r²SCAN+U predicts that Y5Mo2O12 in Pmn2_1, orthorhombic (T = 300 K) has a lattice thermal conductivity along the a axis within a single 100 nm grain of 2.8 W/(m·K), a phonon thermal conductivity in the b direction inside one 100 nm grain of 2.4 W/(m·K) and a phonon thermal conductivity in the c direction inside one 100 nm grain of 2.9 W/(m·K).
r2SCAN meta-GGA predicts that ScPd14Ga in P4/mmm, tetragonal has a principal EFG component Vzz at the Sc site of -0.59 ×10²¹ V/m², an EFG asymmetry (Sc) of 0.00, an abs(CQ) for Sc of 3.14 MHz, a highest ν_NQR(Sc) of 0.673 MHz, a principal EFG component Vzz at the Ga site of -0.97 ×10²¹ V/m² and an EFG asymmetry (Ga) of 0.00.
DFT (PBEsol) gives Ag7AuAl2Sb in Cm, monoclinic a density of electronic states g(E) within roughly 0.4 eV on either side of the Fermi level of 0.290 states/eV per atom, a VRH shear modulus G of 26.95 GPa, a Young's modulus E in the Hill approximation of 74.74 GPa, an isotropic Poisson ratio (VRH) of 0.387, an isotropic aggregate VP of 3.829 km s⁻¹ and a shear sound speed (polycrystalline) of 1.646 km s⁻¹.
r2SCAN meta-GGA gives CsRbBiF6 in P-31c, trigonal a principal EFG component Vzz at the Cs site of 5.43 ×10²¹ V/m², an EFG asymmetry (Cs) of 0.00, an abs(CQ) for Cs of 0.451 MHz, a highest ν_NQR(Cs) of 0.097 MHz, a principal EFG component Vzz at the Rb site of 4.22 ×10²¹ V/m² and an EFG asymmetry (Rb) of 0.00.
r²SCAN shifted to the HSE06 gap gives NbSiO4 in I41/amd a refractive index extrapolated to infinite wavelength of 2.02, an electronic contribution to the dielectric constant of 4.09, a n(589 nm) of 2.10, a long-wavelength refractive-index anisotropy of 0.119, a Δn at 589 nm of 0.110 and a direct optical absorption onset E_onset at 1 μm⁻¹ of 2.62 eV.
r2SCAN meta-GGA predicts that Mo3CrGa2C2 in P3m1, trigonal has a slope of ln(magnetic moment) vs. ln(volume) of 1.50 and a hydrostatic bulk modulus of 187 GPa.
r2SCAN meta-GGA predicts that InAl2Sb3 in Imm2, orthorhombic (shear strain of +1.5% between the [010] and [100] directions) (remark: without LO-TO splitting) has a highest Γ-point phonon frequency of 311 cm-1.
r2SCAN meta-GGA gives MgZr16CdC8Te6 in P-6, hexagonal an E_f of -0.92 eV atom⁻¹.
r2SCAN meta-GGA predicts that Ba2Au2Ge in C2/m, monoclinic has a ρ × λ (worst axis) of 159 ×10⁻¹⁶ Ω m².
r2SCAN meta-GGA gives Ta2CrB2 in P4/mbm an interband imaginary permittivity ε″ at 0.5 eV of 50, an interband imaginary permittivity ε″ at 0.75 eV of 48, an interband imaginary permittivity ε″ at 1 eV of 48, an interband imaginary permittivity ε″ at 1.25 eV of 46, an interband imaginary permittivity ε″ at 1.5 eV of 32 and an interband imaginary permittivity ε″ at 2 eV of 22.
r2SCAN meta-GGA predicts that LiSr2B5O10 in P2_1/m, monoclinic has an energy above hull (E_hull) of 3 meV atom⁻¹, a cohesive energy (E_coh) of 6.43 eV atom⁻¹ and a ρ of 3.42 g/cc.
DFT (PBEsol) predicts that MoNiAl in P-6m2 (remark: without LO-TO splitting) has a highest Γ-point phonon frequency of 381 cm-1.
optB86b-vdW predicts that an Y atom occupying an In lattice site in 2H-indium monoarsenide (on 1 of 18 sublattice sites) has a calculated gap between the highest occupied and lowest unoccupied levels of 0.000 eV.
r2SCAN meta-GGA gives MgNi2IrB in P4/mmm a C11 of 348 GPa, a C12 of 87.8 GPa, a C13 of 88.1 GPa, a C33 of 497 GPa, a C44 of 70.3 GPa and a C66 of 56.3 GPa.
HSE06 hybrid DFT predicts that a N atom occupying an O lattice site in δ-BIBO (Wyckoff position 4a (0.02, 0.87, 0.73)) has a (+1/0) level relative to the valence band maximum of 0.91 eV, a (+1/0) level's depth below the conduction band minimum of 4.46 eV, a (0/-1) level relative to the valence band maximum of 1.97 eV and a (0/-1) level's depth below the conduction band minimum of 3.40 eV.
r²SCAN+rVV10 gives a hexagonal Ti (10-10)/cubic PbS (100) stack (remark: this method failed a lab check: work of separation) a work of interfacial separation of 2.99 J m-2.